DFT results

With PBEsol, we obtain for InZn2 (space group C2/m) a ⟨dNN⟩ (Zn site, 13-fold coordination) of 2.974 Å.